Calculated properties

- willemite (zinc silicate), holes: r2SCAN + spin-orbit coupling (remark: The holes are so heavy that they may hop rather than move in bands, which the calculation assumes) Seebeck coefficient at 600 K (doping 1e+18 per cm³) 780 μV/K, Seebeck coefficient at 600 K (doping 1e+19 per cm³) 582 μV/K, Seebeck coefficient at 600 K (doping 1e+20 per cm³) 385 μV/K, Seebeck coefficient at 600 K (doping 1e+21 per cm³) 197 μV/K
- MgNa₄Si₂Se₆ (C2), electron transport: HSE06 + spin-orbit coupling Seebeck coefficient at 600 K (doping 1e+18 per cm³) -662 μV/K, Seebeck coefficient at 600 K (doping 1e+19 per cm³) -464 μV/K, Seebeck coefficient at 600 K (doping 1e+20 per cm³) -270 μV/K, Seebeck coefficient at 600 K (doping 1e+21 per cm³) -96 μV/K
- Ba2Cu2TeSF2 (P4mm), holes: HSE06 + spin-orbit coupling Seebeck coefficient at 600 K (doping 1e+18 per cm³) 590 μV/K, Seebeck coefficient at 600 K (doping 1e+19 per cm³) 392 μV/K, Seebeck coefficient at 600 K (doping 1e+20 per cm³) 203 μV/K, Seebeck coefficient at 600 K (doping 1e+21 per cm³) 85 μV/K
- cadmium selenide (P6₃mc), electron transport: HSE06 + spin-orbit coupling Seebeck coefficient at 600 K (doping 1e+18 per cm³) -309 μV/K, Seebeck coefficient at 600 K (doping 1e+19 per cm³) -135 μV/K
- barium nitridoborate (P2₁2₁2₁), electron transport: r2SCAN + spin-orbit coupling Seebeck coefficient at 600 K (doping 1e+18 per cm³) -614 μV/K, Seebeck coefficient at 600 K (doping 1e+19 per cm³) -416 μV/K, Seebeck coefficient at 600 K (doping 1e+20 per cm³) -220 μV/K, Seebeck coefficient at 600 K (doping 1e+21 per cm³) -60 μV/K
- PdNi₃Zr₂HfAs₄ (Pm), holes: HSE06 + spin-orbit coupling Seebeck coefficient at 600 K (doping 1e+18 per cm³) 4 μV/K, Seebeck coefficient at 600 K (doping 1e+19 per cm³) 5 μV/K, Seebeck coefficient at 600 K (doping 1e+20 per cm³) 8 μV/K, Seebeck coefficient at 600 K (doping 1e+21 per cm³) 20 μV/K
- KCuZrSe3 (Cmcm), holes: HSE06 + spin-orbit coupling Seebeck coefficient at 600 K (doping 1e+18 per cm³) 542 μV/K, Seebeck coefficient at 600 K (doping 1e+19 per cm³) 345 μV/K, Seebeck coefficient at 600 K (doping 1e+20 per cm³) 158 μV/K, Seebeck coefficient at 600 K (doping 1e+21 per cm³) 54 μV/K
- AlGaZnTe₃Se (P1), electron transport: r2SCAN + spin-orbit coupling Seebeck coefficient at 600 K (doping 1e+18 per cm³) -499 μV/K, Seebeck coefficient at 600 K (doping 1e+19 per cm³) -306 μV/K, Seebeck coefficient at 600 K (doping 1e+20 per cm³) -149 μV/K, Seebeck coefficient at 600 K (doping 1e+21 per cm³) -73 μV/K
- Sn₃S₄ (R3̄m), holes: r2SCAN + spin-orbit coupling (remark: The undoped crystal's own electrons and holes change the coefficient by 10 μV/K or more up to 10²¹ per cm³ at 300 K, up to 10²¹ at 600 K and up to 10²¹ at 900 K, and the second set's often at heavier doping and lower temperature too. Those values hang on the overlap, and on giving electrons and holes the same relaxation time. r2SCAN can close a real gap. HSE06 gives these bands no gap) Seebeck coefficient at 600 K (doping 1e+18 per cm³) 10 μV/K, Seebeck coefficient at 600 K (doping 1e+19 per cm³) 10 μV/K, Seebeck coefficient at 600 K (doping 1e+20 per cm³) 11 μV/K, Seebeck coefficient at 600 K (doping 1e+21 per cm³) 14 μV/K
- CaRb₄Br₆ (R3̄c), holes: HSE06 + spin-orbit coupling (remark: The holes are so heavy that they may hop rather than move in bands, which the calculation assumes) Seebeck coefficient at 600 K (doping 1e+18 per cm³) 726 μV/K, Seebeck coefficient at 600 K (doping 1e+19 per cm³) 528 μV/K, Seebeck coefficient at 600 K (doping 1e+20 per cm³) 331 μV/K, Seebeck coefficient at 600 K (doping 1e+21 per cm³) 148 μV/K
- tetragonal yttrium oxyfluoride, electron transport: HSE06 + spin-orbit coupling Seebeck coefficient at 600 K (doping 1e+18 per cm³) -506 μV/K, Seebeck coefficient at 600 K (doping 1e+19 per cm³) -310 μV/K, Seebeck coefficient at 600 K (doping 1e+20 per cm³) -133 μV/K
- Y3NTe3 (P21/c), electrons: HSE06 + spin-orbit coupling Seebeck coefficient at 600 K (doping 1e+18 per cm³) -646 μV/K, Seebeck coefficient at 600 K (doping 1e+19 per cm³) -448 μV/K, Seebeck coefficient at 600 K (doping 1e+20 per cm³) -256 μV/K, Seebeck coefficient at 600 K (doping 1e+21 per cm³) -90 μV/K